Computed values

Compound & Symmetry & System & Method & E$_{vac}$ − E$_{F}$ [eV] \\
\hline
orthorhombic SrMg$_{4}$Au (100) & Pmma & outermost layer Mg, subsurface Mg and Mg & r2SCAN & 3.49 \\